First-principles data

Tl<sub>10</sub>Hg<sub>3</sub>Cl<sub>16</sub> (thallium mercury chloride) (I4/m) / r2SCAN+rVV10 / effective hole mass parallel to the ab plane 2.1 mₑ / effective hole mass along the crystallographic c axis 7.9 mₑ
Ba(OH)2 (P21/c) / r²SCAN / stiffness coefficient c<sub>46</sub> -2.8 GPa